Computed values

monoclinic ordered In0.75Ga0.25Se (Pm), two-dimensional structure, 1-layer by optB88-vdW → cleaving energy 0.28 J m-2
NiCu2In (F-43m), on the lattice of NiCu2Al by PBE → magnetic moment 0.00 μB/atom
cubic MgNiAs (F-43m) by r2SCAN → average volume per atom 15.7 Å3/atom
rhombohedral TaTeSe (R3m) by optB86b-vdW → magnetic moment 0.00 μB/atom
rhombohedral AcAlF6 (R-3m), gap: HSE06, wavelength: 150, thickness: 500 by r²SCAN+rVV10 with independent particles and HSE06's gap, where absorption reaches 1 per μm → photon energy at which the absorption coefficient reaches 1 μm⁻¹ 10.53 eV
H|Si2Ge1|H at +0.5% strain with 4×10¹² electrons per cm² by r2SCAN → Stark-effect gap shift ΔEg -98 meV, gate bias 1.20 V, SiO₂-equivalent thickness of the total gate capacitance 1.84 nm
PrP (Fm-3m) by scattering in proportion to the density of states in r²SCAN with spin-orbit coupling → undoped Seebeck coefficient at room temperature (scattering rate proportional to the DOS) -6 μV/K, thermopower at room temperature for electron doping of 10²⁰ cm⁻³ in the DOS scattering model -8 μV/K, S (p = 10²⁰ cm⁻³, T = 300 K, τ⁻¹ ∝ DOS) -4 μV/K
trigonal Ta2BS2 (P-3m1) by r²SCAN+rVV10 → mass density 8.77 g/cm³, energy relative to competing phases 59 meV per atom, cohesive energy 6.89 eV/atom, N(EF) 0.26 per eV per atom
K2Hg(SO3)2 (R-3m) by r2SCAN → average volume per atom 23.5 Å3/atom
LiSrPo3 (C2221) by r²SCAN+rVV10 → E_form -0.88 eV/atom
tetragonal ReO(PO4) (P4/n) by r2SCAN → average volume per atom 11.8 Å3/atom
rhombohedral Ta2Mo2O11 (R-3m) by r²SCAN+D4 → mass density 5.23 g/cm³, energy relative to competing phases 1 meV per atom
inverse perovskite Sc3InN by PBEsol → lowest zone-center optical phonon frequency (negative if imaginary) 153.4 1/cm, electron-phonon interaction constant lambda 0.155, electron mean free path (EMFP) at room temperature 10.91 nm
rhombohedral Na3Sc2(BO3)3 (R-3c) by G0W0 from r²SCAN → offset of the lowest direct bandgap above the fundamental bandgap in one-shot GW before excitonic corrections 0.00 eV
GaAs by r²SCAN+rVV10 → CBM effective mass 0.05 m₀ [lab value: electron mass 0.067 m_e (cubic, 300 K)]
AgSi2BP4 (I-42m) by HSEsol → magnetic moment 0.00 μB/atom
tetragonal AgCoAl (I4mm) by PBE → density of states N(E) averaged over approximately EF ± 0.2 eV 0.474 states/eV per atom
tetragonal Ba3FeO5 (I4/mcm) by r2SCAN → E_form -2.50 eV/atom
NaPCO (R3m) by PBE0@PBE → theoretical bandgap energy 4.27 eV
beta-SnSe by r²SCAN+rVV10 → E_form -0.46 eV/atom [lab value: formation enthalpy -94.5 kJ/mol, or -0.49 eV/atom (β, 298 K)]
Ti2AlC MAX phase (P63/mmc) by r2SCAN → E_form -0.83 eV/atom
GdTcO4I2 (I-4m2) by r²SCAN+rVV10 → theoretical bandgap energy 1.14 eV
orthorhombic TiNiSi (Pnma) by PBEsol → E_form -0.92 eV/atom
cubic Ca2AuSb (Fm-3m) by r²SCAN+rVV10 → mass density 6.42 g/cm³, energy relative to competing phases 27 meV per atom, cohesive energy 3.77 eV/atom